Calculated properties

Y2Ag2ZnHgGa4 (space group C222)
functional: PET-OMat-S (machine-learned potential)
cell volume V (20 atoms): 401.5 Å³

Li2WO4·H2O (space group P21)
functional: PBEsol
cell volume V: 245.4 Å³
number of atoms in the cell: 20
volume per atom: 12.27 Å³